DFT results

BCNb2Ta2 (space group #164) by PET-OMAD-S (machine-learned potential) => cell volume 84.41 Å³, number of atoms in the cell 6
CrRuP (space group Pnma) by LDA => conventional cell volume 147.6 Å³, number of formula units Z 4